triclinic V₇IrCu₁₆Cs₈Se₃₂ (#1) by r2SCAN+rVV10 => magnetic moment 0.00 μB per formula unit
tetragonal Lu₂O₃ (#115) by r²SCAN => magnetic moment 0.00 μB per formula unit
NiSc2S4 (C2/m) by BEEF-vdW (remark: not the ground state) => magnetic moment 0.00 μB per formula unit
Tc3Al3Ge2Si (C2) by r²SCAN => magnetic moment 0.00 μB per formula unit
NdCN2F (Cmcm) by MS1 (remark: another spin order may be lower) => magnetic moment 3.0 μB per formula unit
rhombohedral Au₃CsTe₂ (#160) by HSE => magnetic moment 0.00 μB per formula unit
BaAg2VS4 (I222) by r²SCAN => magnetic moment 1.02 μB per formula unit
hexagonal MnO (#189) by GGA-PBEsol (remark: another spin order may be lower) => magnetic moment 3.26 μB per formula unit